Computed values

[DFT (PBEsol)] BaSr4N2O2 (C2/m): cell volume V = 380.4 Å³, number of atoms in the cell = 18, volume per atom = 21.13 Å³
[HSE06 hybrid DFT] Ga1 O3 Y1 (R-3c, No. 167): volume of the conventional unit cell (hexagonal axes, 30 atoms) = 328.0 Å³